Simulation summary

[r²SCAN] trigonal La4Pt2Au3 (space group P-3m1, #164): number of electrons in occupied 5d states per Au atom = 9.6, barycentre of the filled part of the Au 5d band referenced to the Fermi energy = -4.73 eV
[r²SCAN] SrZnAsH (space group P4/nmm): energy above the hull (EAH) = 64 meV/atom, cohesion energy = 2.90 eV per atom, D_calc = 5.03 g cm⁻³
[GGA-PBEsol] tetragonal Ti2CrB2 (space group P4/mbm, #127): cell volume per atom = 10 Å³/atom
[r²SCAN] AuInGeSe3 (space group Cmcm): cell volume per atom = 24 Å³/atom
[r²SCAN] Sr3Ag2 (space group R-3), (0001) surface, ending in Sr over 3 Sr: E_vac − EF = 2.6 eV
[r²SCAN] Dy3NS3 (space group Pnma): B/G = 1.97, speed of sound (longitudinal) = 4.31 km s⁻¹, sound velocity vT (shear mode) = 2.37 km s⁻¹, average acoustic velocity = 2.65 km s⁻¹, Debye temperature TD = 286 K, minimal lattice thermal conductivity (k_min) = 0.66 W/m-K
[r2SCAN+rVV10] trigonal NaLiCdTe2 (space group P3m1, #156): bulk modulus B0 = 27 GPa
[GGA-PBEsol] Mn3Ga3C (space group Pbcm): bulk modulus B0 = 151 GPa
[r²SCAN] hexagonal HfTa3N4 (space group P-6m2, #187), (11-20) surface plane: surface formation energy = 2.8 J/m^2
[r²SCAN] hexagonal Co6GeSi (space group P-6m2, #187), (10-10) surface plane: surface formation energy = 1.5 J/m^2
[r²SCAN] orthorhombic Sc2ZnGa3 (space group Fmmm, #69): electronic density of states at the Fermi level N(EF) = 0.44 per eV per atom
[r²SCAN] LiPb2B5O10 (space group P21/m): bulk modulus B = 55.4 GPa